Computed values

monoclinic Sn₆Te₅Se [C2/m, no. 12]
functional: SevenNet-0 (machine-learned potential)
lowest ω_opt(Γ) (< 0 if imaginary): -30.26 cm⁻¹

tetragonal NiCo₂Ta [I4̄m2, no. 119]
functional: EAM (force field)
lowest ω_opt(Γ) (< 0 if imaginary): 157.0 cm⁻¹

orthorhombic Cu₄TiAgPt₄ [Pmmm, no. 47], (100) biaxial strain, ε∥ = -4.5%, ε⊥ = 0
functional: EAM (force field)
remark: doubtful: it relaxed to a cell whose proportions differ from the given one's by over 8%
lowest ω_opt(Γ) (< 0 if imaginary): 34.92 cm⁻¹

hexagonal InCu₆Cd [P6̄m2, no. 187]
functional: PET-OMat-S (machine-learned potential)
lowest ω_opt(Γ) (< 0 if imaginary): 54.39 cm⁻¹

tetragonal HfCa₂S₄ [I4/mmm, no. 139]
functional: AM05
lowest ω_opt(Γ) (< 0 if imaginary): -113.1 cm⁻¹

tetragonal WGe₂ [I4/mmm, no. 139]
functional: HSE06 hybrid DFT
lowest ω_opt(Γ) (< 0 if imaginary): 168.0 cm⁻¹

tetragonal HfO₂
functional: r2SCAN meta-GGA
remark: doubtful: two programs disagree under PBEsol
lowest ω_opt(Γ) (< 0 if imaginary): 59.72 cm⁻¹

hexagonal PbHf₂C [P6₃/mmc, no. 194], (0001) biaxial strain, ε∥ = +1.5%, ε⊥ = 0
functional: DFT (PBEsol)
lowest ω_opt(Γ) (< 0 if imaginary): 43.43 cm⁻¹

TiMnRhSn [F-43m]
functional: HSE06 hybrid DFT
lowest ω_opt(Γ) (< 0 if imaginary): 216.7 cm⁻¹

tetragonal Cs₂O₈IBr [I4̄m2, no. 119], under biaxial strain of +0.5% in the (001) plane
functional: r2SCAN+D3(BJ)-ATM
lowest ω_opt(Γ) (< 0 if imaginary): -44.67 cm⁻¹
one-third of the trace of the high-frequency dielectric tensor: 2.479
static refractive index n(0) averaged over directions: 1.575
birefringence (ne − no): -0.006

tetragonal FeAuI₄ [I4̄, no. 82]
functional: AM05
remark: not the ground state
lowest ω_opt(Γ) (< 0 if imaginary): 24.13 cm⁻¹

orthorhombic In₂Cd₂Zn₃S₈ [F222, no. 22], (001) biaxial strain, ε∥ = -3.6%, ε⊥ = 0
functional: DFT (PBEsol)
lowest ω_opt(Γ) (< 0 if imaginary): 33.63 cm⁻¹

monoclinic Ba₃NF₃ [P2₁/m, no. 11]
functional: r2SCAN meta-GGA
lowest ω_opt(Γ) (< 0 if imaginary): 38.43 cm⁻¹

In3GaSe6 [R3]
functional: r2SCAN meta-GGA
lowest ω_opt(Γ) (< 0 if imaginary): 48.23 cm⁻¹

tetragonal AuNbTiZr [P4mm, no. 99]
functional: DFT (PBEsol)
lowest ω_opt(Γ) (< 0 if imaginary): 107.0 cm⁻¹

tetragonal Pt₂NbMg [P4/mmm, no. 123]
functional: PET-OMat-S (machine-learned potential)
lowest ω_opt(Γ) (< 0 if imaginary): 86.96 cm⁻¹